## La5GeBi4 in I4/m, No. 87
r2SCAN+rVV10 results
elastic constant C11: 110 GPa
elastic constant C12: 33.4 GPa
elastic constant C13: 17.9 GPa
elastic constant C33: 127 GPa
elastic constant C44: 13.5 GPa
elastic constant C66: 27.8 GPa